DFT results

| formula | space group | theory | result |
|---|---|---|---|
| In₂TeSe | P6₃mc, no. 186 | SevenNet-l3i5+D3(BJ) (machine-learned potential) | cell volume 262.5 Å³; number of atoms in the cell 8 |
| CaNbN2 | R-3m | DFT-PBEsol | cell volume (hexagonal axes, 12 atoms) 142.0 Å³; volume per atom 11.83 Å³ |